Computed values

Calculations on Sr15LaAcHf15O48 (space group P1) with r2SCAN meta-GGA yield a Debye average elastic wave velocity (v$_{m}$) of 3.80 km/s, a maximum sound velocity over all directions of 6.18 km/s, a minimum sound velocity over all directions of 3.17 km/s, a polycrystalline specific acoustic impedance ρv_L of 46.3 MRayl and a Cahill–Watson–Pohl κ$_{L}$,min at room temperature of 1.06 W/(m·K).
Calculations on SmN (space group Fm$\bar{3}$m) with r2SCAN meta-GGA yield a Debye average elastic wave velocity (v$_{m}$) of 4.05 km/s, a maximum sound velocity over all directions of 6.14 km/s, a minimum sound velocity over all directions of 3.59 km/s, a polycrystalline specific acoustic impedance ρv_L of 51.1 MRayl and a Cahill–Watson–Pohl κ$_{L}$,min at room temperature of 1.01 W/(m·K).